When ScInN2 [Amm2] is calculated with PET-OMat-S (machine-learned potential), the volume of the conventional unit cell is 295.4 Å³, the number of formula units Z is 6 and the volume per atom is 12.31 Å³. We ran r2SCAN+D4 on KSrBi [P4/nmm] and found that its volume of the conventional unit cell is 273.7 Å³ and its number of formula units Z is 2. We ran BEEF-vdW on MoCu5 [Cmmm] and found that its volume of the conventional unit cell is 156.0 Å³ and its number of formula units Z is 2. We ran DFT (r2SCAN) on AgTaS2 [P63/mmc] and found that its volume of the conventional unit cell (Z = 2) is 151.2 Å³. When ThNi5Be4Si4 [I4/mcm] is calculated with DFT (r2SCAN), the volume of the conventional unit cell (Z = 4) is 662.5 Å³. When C5SiN8 [I-4] is calculated with DFT (PBE), the volume of the conventional unit cell (28 atoms) is 211.1 Å³. We ran hybrid DFT (HSE06) on Al3BNP3 [Cm] and found that its volume of the conventional unit cell (16 atoms) is 248.4 Å³ and its volume per atom is 15.52 Å³. We ran PET-OMat-S (machine-learned potential) on ordered ZnS0.2Se0.4Te0.4 [Cm] and found that its volume of the conventional unit cell is 502.5 Å³ and its number of atoms in the cell is 20. When PbTiO2Te [I4mm] is calculated with DFT (r2SCAN), the volume of the conventional unit cell is 178.1 Å³ and the number of formula units Z is 2. When CaInSeS [R3m] is calculated with DFT (PBEsol), the volume of the conventional unit cell (hexagonal axes) is 286.9 Å³ and the number of atoms in the cell is 12. When cobalt tetrafluoride (CoF4) [P21/c] is calculated with r2SCAN+U, the volume of the conventional unit cell (10 atoms) is 122.5 Å³. We ran DFT (PBEsol) on sodium indate (NaInO2) [R-3m] and found that its volume of the conventional unit cell (hexagonal axes, Z = 3) is 149.5 Å³. We ran r2SCAN+D3(BJ) on SrGaAlSe4 [P4/nbm] and found that its volume of the conventional unit cell is 369.9 Å³ and its number of atoms in the cell is 14. When ZrScRh10 [C2/m] is calculated with DFT (PBEsol), the volume of the conventional unit cell (Z = 2) is 344.6 Å³. We ran DFT (r2SCAN) on InAl3P3As [P3m1] and found that its volume of the conventional unit cell is 178.5 Å³, its number of formula units Z is 1 and its volume per atom is 22.31 Å³. When Pd2GaTe [Pmc21] is calculated with DFT (r2SCAN), the volume of the conventional unit cell (8 atoms) is 150.7 Å³ and the volume per atom is 18.84 Å³. When Sc2S [P63/mmc] is calculated with DFT (r2SCAN), the volume of the conventional unit cell is 124.4 Å³ and the number of atoms in the cell is 6. We ran PET-MAD-S 1.6 (machine-learned potential) on NaSi2N3 [Cmc21] and found that its volume of the conventional unit cell (Z = 4) is 252.5 Å³. We ran PBEsol+D3 on Cs2Mg2SbBi [P4mm] and found that its volume of the conventional unit cell (6 atoms) is 212.0 Å³. We ran PBEsol+U on gallium phosphate (GaPO4) [I-4] and found that its volume of the conventional unit cell is 169.9 Å³ and its number of formula units Z is 2. When K3Nb3Si2O13 [P-62c] is calculated with DFT (r2SCAN), the volume of the conventional unit cell (Z = 2) is 563.2 Å³. We ran r2SCAN+rVV10 on LiTl2CuCl4 [Fddd] and found that its volume of the conventional unit cell (64 atoms) is 1562 Å³. We ran SevenNet-0 (machine-learned potential) on La2Zr2O5Te2 [I4/mmm] and found that its volume of the conventional unit cell is 454.9 Å³ and its number of formula units Z is 2. We ran DFT (r2SCAN) on GaHfTe [P4/nmm] and found that its volume of the conventional unit cell (Z = 2) is 128.6 Å³ and its volume per atom is 21.44 Å³.